Simulation summary

1. Ga2Pt2MnTi in P-3m1: r²SCAN magnetisation 0.35 T, spin polarisation at Fermi level -16 %
2. GaNi3Mn2 in P-3m1: r²SCAN magnetisation 1.54 T, spin polarisation at Fermi level -58 %